r2SCAN+D3(BJ) predicts that ZrSe2 in #166 ((0001) plane strained biaxially by +1.5%, remaining dimensions unchanged) has a total energy per atom referenced to zero strain of 4.838 meV per atom and a mean in-plane normal stress in the tension-positive convention of 1.967 GPa.
rVV10 gives Cu2SiO3 in #36 (+1.6% biaxial strain parallel to (100)) a total energy per atom referenced to zero strain of 6.255 meV per atom and a mean in-plane normal stress in the tension-positive convention of 4.752 GPa.
DFT-PBEsol gives InAl2NP2 in I-4m2 (-1.5% uniaxial strain along [001]) a total energy per atom referenced to zero strain of 0.755 meV per atom and a uniaxial tensile stress (negative in compression) of -0.855 GPa.
DFT (LDA) predicts that Cd2SeTe in #156 (+1.5% shear deformation between [0001] and [11-20]) has a total energy per atom referenced to zero strain of 0.266 meV per atom and a shear stress σ_s of 0.186 GPa.
DFT-r2SCAN gives BaTiAs2 in #194 (+2.4% biaxial strain parallel to (0001)) (remark: doubtful) a total energy per atom referenced to zero strain of 9.277 meV per atom.
SevenNet-0 (machine-learned potential) gives RbAsS2 in #9 (+1% biaxial strain parallel to (010)) a total energy per atom referenced to zero strain of 0.581 meV per atom and a mean in-plane normal stress in the tension-positive convention of 0.259 GPa.
LAK predicts that tetragonal PdO in P42/mmc (+3% uniaxial strain along [001], other dimensions held) has a total energy per atom referenced to zero strain of 9.586 meV per atom and a uniaxial tensile stress (negative in compression) of 8.493 GPa.
DFT-PBEsol predicts that Cs2Cu2ZrTe4 in #21 ((001) plane strained biaxially by -2.25%, remaining dimensions unchanged) has a total energy per atom referenced to zero strain of 7.544 meV per atom and a mean in-plane normal stress in the tension-positive convention of -1.574 GPa.
DFT-r2SCAN gives KNa2Au3SbP in #160 (-1.6% biaxial strain parallel to (0001)) a total energy per atom referenced to zero strain of 2.254 meV per atom and a mean in-plane normal stress in the tension-positive convention of -0.940 GPa.
MACE-MPA-0 (machine-learned potential) predicts that AgCuMgSnTe4 in I-4 (+1% uniaxial strain along [001]) has a total energy per atom referenced to zero strain of 0.218 meV per atom and a uniaxial tensile stress (negative in compression) of 0.219 GPa.
vdW-DF-cx gives Ruddlesden-Popper Sr2TiO4 (+1.2% shear deformation between [110] and [001]) a total energy per atom referenced to zero strain of 0.434 meV per atom and a shear stress σ_s of 0.852 GPa.
PET-MAD-S 1.6+D3(BJ) (machine-learned potential) gives Ca3WO6 in #12 (-3% uniaxial deformation along [100]) a total energy per atom referenced to zero strain of 7.205 meV per atom and a uniaxial tensile stress (negative in compression) of -5.937 GPa.
DFT-PBEsol predicts that Rb2K2BeAsP in #160 (-3% uniaxial deformation along [11-20]) has a total energy per atom referenced to zero strain of 2.457 meV per atom and a uniaxial tensile stress (negative in compression) of -0.764 GPa.
DFT-PBEsol gives CdZnS2 in P-4m2 (+1.6% biaxial strain in the (110) plane, other dimensions held) a total energy per atom referenced to zero strain of 4.503 meV per atom and a mean in-plane normal stress in the tension-positive convention of 2.253 GPa.
GFN1-xTB (tight binding) predicts that CoSi in Pnma (+0.5% uniaxial strain along [010]) (remark: doubtful: it relaxed to a cell whose proportions differ from the given one's by over 8%) has a total energy per atom referenced to zero strain of 0.049 meV per atom and a uniaxial tensile stress (negative in compression) of 0.305 GPa.
PET-OMAD-S (machine-learned potential) predicts that Hf3Ge2 in #127 ((001) plane strained biaxially by -3.6%, remaining dimensions unchanged) has a total energy per atom referenced to zero strain of 48.65 meV per atom and a mean in-plane normal stress in the tension-positive convention of -12.96 GPa.
vdW-DF-C09 predicts that cubic KTaO3 (+2.4% uniaxial deformation along [001]) has a total energy per atom referenced to zero strain of 9.140 meV per atom and a uniaxial tensile stress (negative in compression) of 9.345 GPa.
DFT-PBEsol predicts that BaAl2O4 in P6322 (+3.6% shear strain between [1-100] and [0001]) has a total energy per atom referenced to zero strain of 0.634 meV per atom and a shear stress σ_s of 0.588 GPa.
r2SCAN+D3(BJ) gives W3S2Se2Te2 in #156 (-2% biaxial strain parallel to (0001)) a total energy per atom referenced to zero strain of 13.25 meV per atom and a mean in-plane normal stress in the tension-positive convention of -4.989 GPa.
DFT-r2SCAN gives HgPbSe2 in P-4m2 (+2% biaxial strain in the (110) plane) a total energy per atom referenced to zero strain of 1.395 meV per atom and a mean in-plane normal stress in the tension-positive convention of 0.313 GPa.
SG4 gives InAl2N3 in #164 (-0.8% uniaxial deformation along [11-20]) a total energy per atom referenced to zero strain of 0.805 meV per atom and a uniaxial tensile stress (negative in compression) of -3.200 GPa.
PET-OMAD-S (machine-learned potential) gives BiNbO4 in #36 ((001) plane strained biaxially by +2%, remaining dimensions unchanged) a total energy per atom referenced to zero strain of 8.518 meV per atom and a mean in-plane normal stress in the tension-positive convention of 4.833 GPa.
SevenNet-0 (machine-learned potential) predicts that In2GaAs3 in C2/m (-2% biaxial strain in the (001) plane) (remark: doubtful: this method may have relaxed the cell to another structure than the given one) has a total energy per atom referenced to zero strain of 5.056 meV per atom and a mean in-plane normal stress in the tension-positive convention of -1.805 GPa.
Stillinger-Weber (force field) predicts that Cd2Zn2S3Se in #35 (+2.4% uniaxial deformation along [010]) has a total energy per atom referenced to zero strain of 4.245 meV per atom and a uniaxial tensile stress (negative in compression) of 2.443 GPa.
DFT-r2SCAN predicts that Mg3Zn2O5 in #139 (+3.6% shear deformation between [001] and [100]) has a total energy per atom referenced to zero strain of 4.829 meV per atom and a shear stress σ_s of 4.538 GPa.
PET-OMAD-S+D3(BJ) (machine-learned potential) predicts that Al2Se3 in Pna21 (-0.8% uniaxial strain along [100]) has a total energy per atom referenced to zero strain of 0.406 meV per atom and a uniaxial tensile stress (negative in compression) of -0.759 GPa.
DFT-r2SCAN gives wolframite-type InNbO4 (+1.5% shear deformation between [100] and [010]) a total energy per atom referenced to zero strain of 0.506 meV per atom and a shear stress σ_s of 0.895 GPa.
DFT-PBEsol gives In4SnO8 in C2/m (-0.8% uniaxial strain along [001]) (remark: doubtful: the cell may not be fully relaxed) a total energy per atom referenced to zero strain of 0.409 meV per atom and a uniaxial tensile stress (negative in compression) of -0.347 GPa.
DFT-r2SCAN gives Cu2GeS2Te in #44 (-2% uniaxial deformation along [010]) a total energy per atom referenced to zero strain of 2.751 meV per atom and a uniaxial tensile stress (negative in compression) of -2.138 GPa.
DFT-r2SCAN gives 2H-ScCuO2 (-3% strain along [1-100], no Poisson relaxation) a total energy per atom referenced to zero strain of 8.324 meV per atom and a uniaxial tensile stress (negative in compression) of -7.128 GPa.
PET-OMAD-S (machine-learned potential) gives In5GaAl2O12 in #1 ((100) plane strained biaxially by +3%, remaining dimensions unchanged) a total energy per atom referenced to zero strain of 22.02 meV per atom and a mean in-plane normal stress in the tension-positive convention of 9.334 GPa.
DFT-r2SCAN gives B3PAsSb in Cm (+1.6% uniaxial strain along [100]) a total energy per atom referenced to zero strain of 3.553 meV per atom and a uniaxial tensile stress (negative in compression) of 5.010 GPa.